Calculated properties

formula  symmetry  method  remark  result
InAlNSb  No. 17  HSE06  doubtful: it relaxed to a cell whose proportions differ from the given one's by over 8%  volume 21 Å³ per atom
TiFe14Ge  No. 65  r²SCAN  -  energy of formation -0.1 eV per atom